compound  space group  system  method  remark  result
orthorhombic europium thioaluminate  Cccm  -  DFT (r2SCAN)  -  phonon free energy F_ph(50 K) 46 meV/atom; phonon free energy F_ph(100 K) 43 meV/atom; phonon free energy F_ph(200 K) 28 meV/atom; phonon free energy F_ph(298 K) 4 meV/atom; phonon free energy F_ph(600 K) -110 meV/atom; phonon free energy F_ph(1000 K) -319 meV/atom
Ge₄₂Te₃₀S₂₈ glass  -  -  r2SCAN+rVV10  a learned potential made the glass  density (d) 4.501 g/cc; modulus of elasticity 25.807 GPa; average coordination number Z 2.833; avg. bond length 2.493 Å; formation energy relative to the pure elements -0.074 eV/atom
tetragonal Ti₂Ni  I4/mmm  -  PET-OMAD-S (machine-learned potential)  -  lowest q = 0 optical phonon frequency ν_opt (minus sign if imaginary) 176.1 cm⁻¹
hexagonal WNiP₂  P6₃/mmc  electron transport  r2SCAN+SOC  The undoped crystal's own electrons and holes change the coefficient by 10 μV/K or more up to 10²¹ per cm³ at 300 K, up to 10²¹ at 600 K and up to 10²¹ at 900 K, and the second set's often at heavier doping and lower temperature too. Those values hang on the overlap, and on giving electrons and holes the same relaxation time. r2SCAN can close a real gap. HSE06 gives these bands no gap  thermoelectric power at 600 K and a carrier density of 1e+18 cm⁻³ -5 μV/K; thermoelectric power at 600 K and a carrier density of 1e+19 cm⁻³ -5 μV/K; thermoelectric power at 600 K and a carrier density of 1e+20 cm⁻³ -5 μV/K
monoclinic InB₃O₆  C2  -  DFT (r2SCAN)  -  modulus of elasticity in shear 22 GPa; modulus of elasticity 61 GPa
monoclinic Na₃FeSe₃  P2₁/c  -  DFT (r2SCAN)  -  bulk modulus 25 GPa
trigonal CaFeTeO₆  P312  -  r2SCAN+U and PBEsol+U  -  strongest IR peak position 479 cm⁻¹; maximum IR mode intensity 3206 km/mol; total IR intensity 6676 km/mol; highest polar LO phonon frequency 698 cm⁻¹
trigonal K₃NaCu₂F₉  P-3m1  -  r2SCAN shifted to the HSE06 gap  -  direct absorption onset at α = 10 μm⁻¹ 1.08 eV
EuYAuTe3  Cmcm  -  r2SCAN+rVV10  -  local magnetic moment on Eu 6.93 Bohr magnetons
monoclinic europium(II) thiocyanate  C2/c  -  DFT (r2SCAN)  -  root-mean-square displacement of Eu along one axis at 298 K 0.114 Å; root-mean-square displacement of C along one axis at 298 K 0.122 Å; root-mean-square displacement of N along one axis at 298 K 0.137 Å; root-mean-square displacement of S along one axis at 298 K 0.155 Å
rhombohedral AcRh(BO₃)₂  R-3  -  hybrid DFT (HSE06)  -  calculated band gap E_g 3.80 eV
tetragonal ordered AlAs₀.₅P₀.₅  I-42d  -  r2SCAN+SOC  -  Seebeck coefficient S_a of the undoped material at 900 K -350 μV/K; thermopower S (undoped, c direction, 900 K) -302 μV/K